{"formula": "HfSnTe4", "sg": "P3m1, No. 156", "case": "1/1 superlattice", "xc": "optB86b-vdW", "remark": "doubtful: it includes the strain energy of another functional's geometry", "ΔHf [eV per atom]": -0.44}
{"formula": "Cu11CoIn4S16", "sg": "P-4m2", "xc": "r²SCAN+rVV10", "ΔHf [eV per atom]": -0.48}
{"formula": "Pb(HF2)F3", "sg": "C2/c", "xc": "r²SCAN+rVV10", "ΔHf [eV per atom]": -1.92}
{"formula": "LiGaGe-type lithium zinc antimonide", "xc": "DFT-r2SCAN", "ΔHf [eV per atom]": -0.45}
{"formula": "ZnIn2SnN4", "sg": "I-4, No. 82", "xc": "r²SCAN+D3(BJ)", "remark": "doubtful: it includes the strain energy of another functional's geometry", "ΔHf [eV per atom]": -0.12}
{"formula": "HgInPSe", "sg": "Pmn21", "xc": "r²SCAN+rVV10", "ΔHf [eV per atom]": -0.32}
{"formula": "tetragonal CsPb2Cl5", "xc": "r²SCAN+rVV10", "ΔHf [eV per atom]": -1.71}
{"formula": "Ba5Zn5Ga2", "sg": "C2/m", "xc": "DFT-r2SCAN", "ΔHf [eV per atom]": -0.23}
{"formula": "PdRhAl4", "sg": "P4/mmm, No. 123", "case": "1/1 superlattice", "xc": "RPA@r²SCAN", "ΔHf [eV per atom]": -0.64}
{"formula": "Cs3Br2I", "sg": "P-3m1", "xc": "DFT-r2SCAN", "ΔHf [eV per atom]": -2.04}
{"formula": "GdFe2Si2", "sg": "I4/mmm", "xc": "DFT-r2SCAN", "ΔHf [eV per atom]": -0.55}
{"formula": "CsKMo3O10", "sg": "P-1, No. 2", "xc": "DFT-r2SCAN", "ΔHf [eV per atom]": -2.22}
{"formula": "Cs3Rb2AgSb2", "sg": "R-3m", "xc": "SevenNet-0+D3(BJ) (machine-learned potential)", "ΔHf [eV per atom]": -0.40}
{"formula": "CuInCr4S8", "sg": "F-43m, No. 216", "xc": "DFT-r2SCAN", "ΔHf [eV per atom]": -0.98}
{"formula": "Ti2Co3Ir", "sg": "R-3m, No. 166", "xc": "PET-OMat-S (machine-learned potential)", "ΔHf [eV per atom]": -0.39}
{"formula": "Sn4Ge3Si3", "sg": "R3m", "xc": "DFT-r2SCAN", "ΔHf [eV per atom]": 0.14}
{"formula": "BaCuTiSe3", "sg": "Cmcm", "xc": "DFT-r2SCAN", "ΔHf [eV per atom]": -1.43}
{"formula": "Pb2BiI", "sg": "R-3m, No. 166", "xc": "DFT-PBEsol", "ΔHf [eV per atom]": -0.26}
{"formula": "alpha-K2Hg3Sn2S8", "xc": "MS2", "ΔHf [eV per atom]": -0.58}
{"formula": "LaSc2Co9", "sg": "R-3m", "xc": "DFT-r2SCAN", "ΔHf [eV per atom]": -0.11}
{"formula": "Na2TlCl5", "sg": "I4mm, No. 107", "xc": "DFT (LDA)", "ΔHf [eV per atom]": -1.39}
{"formula": "Cd2HfO4", "sg": "C2/m, No. 12", "xc": "DFT-r2SCAN", "ΔHf [eV per atom]": -2.25}
{"formula": "Sr3Ag2", "sg": "R-3", "xc": "DFT-r2SCAN", "ΔHf [eV per atom]": -0.24}
{"formula": "Cs4Sn3PbBr12", "sg": "I4/m, No. 87", "xc": "DFT (LDA)", "remark": "doubtful: it includes the strain energy of another functional's geometry", "ΔHf [eV per atom]": -1.61}